Simulation summary

- PdSrSb (P6$_{3}$/mmc, no. 194): HSE03+SOC cell volume per atom 27.4 Å³ per atom